Computed values

## Pmmn Cu3Ge(100) on Fd-3m C(111)
r²SCAN+rVV10 with HSE06 band edges results
remark: this method failed a lab check: a barrier's change between two metals on one substrate
electron injection barrier: 4.64 eV
hole injection barrier: 0.66 eV

## Cs3GeSe3 [C2/c], neutral V_Se defect, Se-rich growth conditions
r²SCAN+rVV10 results
E_form: 2.10 eV

## MnPt3O6 [Cmmm]
r²SCAN+SOC results
MAE density: 0.37 MJ/m³
E_MCA: 0.27 meV per magnetic atom

## Ti4VRu5 [P4/mmm]
r²SCAN results
B0: 233 GPa

## NaCrSeS [R3m]
r²SCAN results
nearest-neighbour Cr–S distance: 2.46 Å
nearest-neighbour Cr–Se distance: 2.54 Å
nearest-neighbour Na–S distance: 2.82 Å

## PbBiPO5 [P-1]
r²SCAN results
calculated energy gap: 3.90 eV

## ZrMoSi [Pnma], (001) plane strained biaxially by +1.5%, remaining dimensions unchanged
r²SCAN results
electronic density of states near the Fermi level (within about 0.4 eV): 0.445 states/eV per atom
E_strained − E_unstrained: 9.737 meV per atom
mean in-plane stress (negative in compression): 6.167 GPa

## Ba2P2Se6 [P2_1/c], 600 K
r²SCAN+rVV10 results
lattice thermal conductivity along the a axis within a single 100 nm grain: 0.46 W m⁻¹ K⁻¹
lattice contribution to the thermal conductivity along b within one grain of size 100 nm: 0.41 W m⁻¹ K⁻¹
c-axis κph within one 100 nm crystallite: 0.62 W m⁻¹ K⁻¹

## ZnMn3Te4 [P-3m1]
r²SCAN+rVV10 results
ρ_calc: 5.21 g/cm3
energy relative to competing phases: 49 meV per atom
E_coh per atom: 3.27 eV/atom

## Ga3AlPSb3 [Cm]
MACE-MPA-0 (machine-learned potential) results
ΔEf: -0.21 eV/atom

## CoCr3(PO4)6 [P1]
r²SCAN+U results
nearest-neighbour P–O distance: 1.50 Å
nearest-neighbour Cr–O distance: 1.79 Å
nearest-neighbour Co–O distance: 1.89 Å

## Li3Zn2 [R-3m]
r²SCAN results
first-neighbor distance r(Zn–Zn): 2.59 Å
nearest-neighbour Li–Zn distance: 2.63 Å
first-neighbor distance r(Li–Li): 2.65 Å

## VCr2Mn [Immm]
r²SCAN results
optical absorption per unit volume of a small spherical particle in water between 400 and 700 nm: 9.2 μm²/μm³
optical absorption per unit volume of a small spherical particle in water between 700 and 1350 nm: 3.1 μm²/μm³

## MnAs2Se2 [P-3m1]
rev-vdW-DF2 results
net magnetic moment μ: 0.44 μB/atom

## SrRhCu2 [R-3m]
r²SCAN results
N_4d(EF) of Sr in states/(eV·Sr atom): 0.22
N_4d(EF) of Rh in states/(eV·Rh atom): 0.84
N_3d(EF) of Cu in states/(eV·Cu atom): 0.20

## ZnIn2Te2Se2 [C2]
r²SCAN results
index of refraction for b-polarized light: 2.758
refractive index for light polarized at θ = 1° from z and φ = 180° from x: 2.765
refractive index for light polarized at θ = 89° from z and φ = 0° from x: 2.904

## Ti2CoAl4 [Cm]
r²SCAN results
electronic density of states near the Fermi level (within about 0.2 eV): 0.662 states/eV per atom

## NbAl [Fd-3m]
HSE results
remark: doubtful
average band velocity magnitude at EF: 6.080 10⁵ m/s

## amorphous Si93N7 at 2.479 g/cm³
r²SCAN+rVV10 results
remark: a learned potential made the glass
hydrostatic pressure: 2.7 GPa

## NaTl3Mo2O8 [P-3m1]
r²SCAN results
valence-band hole effective mass within the ab plane: 1.7 m0
effective mass of holes in the c direction: 0.60 m0

## C6H12O14P2Zn [P-1], electrons
r²SCAN+SOC results
absolute Seebeck coefficient S(T = 600 K) at doping level N = 1e+18 cm⁻³: -729 uV/K
absolute Seebeck coefficient S(T = 600 K) at doping level N = 1e+19 cm⁻³: -531 uV/K
absolute Seebeck coefficient S(T = 600 K) at doping level N = 1e+20 cm⁻³: -332 uV/K
absolute Seebeck coefficient S(T = 600 K) at doping level N = 1e+21 cm⁻³: -125 uV/K

## Ga4Al2P3As3 [P-4m2]
PET-OMat-S (machine-learned potential) results
B0: 69 GPa

## NaSbTe2 [C2/m]
GGA-PBEsol results
remark: doubtful: it relaxed to a cell whose proportions differ from the given one's by over 8%
relative permittivity εr (electronic contribution, averaged over directions): 16.27
n∞ (orientational average): 4.033

## Sn2Sb2Te5 [P-3m1]
r²SCAN and r²SCAN+rVV10 results
optical dielectric constant: 45.3
ionic dielectric constant: 387
real part of the refractive index: 6.73
birefringence: 1.249
reflectivity below the band gap: 0.549
electronic part of the polarisability (αel): 65.0 Å³ per formula unit

## La3Ir2Ga3 [C2/m]
r²SCAN results
ε″ (interband, 0.5 eV): 51
ε″ (interband, 0.75 eV): 43
ε″ (interband, 1 eV): 32
ε″ (interband, 1.25 eV): 27
ε″ (interband, 1.5 eV): 26
ε″ (interband, 2 eV): 20

## SrMnPF [P4/nmm]
GW (G0W0@r²SCAN) results
calculated lowest direct bandgap: 1.84 eV
calculated band gap with SOC: 1.64 eV
quasiparticle renormalization factor Z at the VBM: 0.72
spectral weight of the quasiparticle peak at the CBM: 0.70

## NiCu3 [P-6m2]
r²SCAN results
R(450 nm): 60 %
R(550 nm): 66 %
R(633 nm): 68 %
R(650 nm): 69 %

## Cs2RbCrCl6 [Fm-3m]
r²SCAN+U+rVV10 results
mean Cs Bader volume: 40.6 Å^3
mean Rb Bader volume: 24.7 Å^3
mean Cr Bader volume: 9.0 Å^3
mean Cl Bader volume: 32.7 Å^3

## CdHg2In3Sb3S3 [Cm]
r²SCAN results
frequency of the highest optical mode at Γ in the computed cell: 285.6 cm^-1
ΔH_mix relative to CdInSbS (R3m) and HgInSbS (R3m): -1.798 meV per atom

## KCa4(BO3)3 [Ama2]
r²SCAN results
b-axis electron effective mass: 0.51 m0
electron effective mass along the a axis: 0.56 m0
electron effective mass along the c axis: 0.66 m0

## Cs4Zr6BBr17 [P-421m]
r²SCAN+rVV10 results
energy above the convex hull: 0.0 meV per atom
E_coh per atom: 4.29 eV/atom
ρ_calc: 4.49 g/cm3

## scheelite-type CaMoO4 [I4_1/a]
r²SCAN results
hole Fröhlich polaron binding energy: 280 meV
electron Fröhlich polaron binding energy: 281 meV